GFN1-xTB (tight binding) run on 1T-ZrSe2 (space group P-3m1) (remark: doubtful: it relaxed to a cell whose proportions differ from the given one's by over 8%) finished: unit cell volume = 73.34 Å³, number of atoms in the cell = 3, volume per atom = 24.45 Å³
r2SCAN+rVV10 run on NaSnP (space group Pnma, orthorhombic) finished: unit cell volume (Z = 4) = 297.6 Å³
r2SCAN meta-GGA run on OsAs12O20 (space group I23, cubic) finished: unit cell volume = 842.8 Å³, number of formula units Z = 2
DFT (PBEsol) run on Sc2NiC4 (space group Ibam, orthorhombic) finished: unit cell volume = 304.7 Å³, number of formula units Z = 4
r2SCAN0 run on Ga7Ru(BF4)8 (space group P1, triclinic) finished: unit cell volume = 708.0 Å³, number of atoms in the cell = 48
r2SCAN meta-GGA run on Sr4CrOsTc2O12 (space group Cm, monoclinic) finished: unit cell volume (Z = 2) = 507.6 Å³, volume per atom = 12.69 Å³
DFT (PBEsol) run on GeSi7 (space group Cm, monoclinic) finished: unit cell volume = 325.0 Å³, number of atoms in the cell = 16, volume per atom = 20.31 Å³
r2SCAN+rVV10 run on ScInHfS5 (space group I41md, tetragonal) finished: unit cell volume = 2949 Å³, number of formula units Z = 16